evGW0 gives monoclinic InTeS (P2_1/c, #14) a computed bandgap of 0.78 eV.

As measured, unstrained SiO2 (quartz, P3121) has a band gap of 9.0 eV (approximate). optB88-vdW gives α-quartz silica (P3_221, #154) (under biaxial strain of +2% in the (0001) plane, other dimensions fixed) a computed bandgap of 5.71 eV.

r²SCAN+U+rVV10 gives monoclinic Mn5Ge3Br16 (Cm, #8) a computed bandgap of 3.03 eV.

HSE12s gives monoclinic Ta2Nb7 (C2/m, #12) (P = 8 GPa) a computed bandgap of 0.00 eV.

HSE06 gives orthorhombic B3P2Sb (Imm2, #44) (P = 2 GPa) a computed bandgap of 1.18 eV.

Experiment gives Bi4Ge3O12 (I-43d) a band gap of 4.1 eV (eulytite, 298 K, approximate value). HSE06 predicts that Bi4Ge3O12 (I-43d) has a computed bandgap of 4.96 eV.

HSE06 gives monoclinic RuSi2Se2 (P2_1/c, #14) a computed bandgap of 1.35 eV.

r2SCAN predicts that ZrTiGaC (Pm) (2 + 2 superlattice) has a computed bandgap of 0.00 eV.

HSE06 gives tetragonal Ra2AmTaO6 (I4/m, #87) a computed bandgap of 2.93 eV.

HSE03 predicts that tetragonal SrPt2SiAl (I-4m2, #119) has a computed bandgap of 0.00 eV.

HSE06 predicts that Ti2TaMo3 (P4mm) has a computed bandgap of 0.00 eV.

HSE06 gives LiRhTeO6 (P-31c) a computed bandgap of 0.31 eV.

evGW0@r²SCAN gives trigonal BaFeAsO6 (P312, #149) (at the lattice parameters of BaRuAsO6) a computed bandgap of 2.87 eV.

HSE06 gives the (10-10) surface of Cs2PbCl6 (P-3m1) (18.9 Å film) a computed bandgap of 2.82 eV.

DD-RSH-CAM predicts that tetragonal AgCuAl2Se4 (I-42m, #121) has a computed bandgap of 2.07 eV.

r2SCAN predicts that tetragonal ErCrO4 (I4_1/amd, #141) (remark: 4f levels left out) has a computed bandgap of 0.00 eV.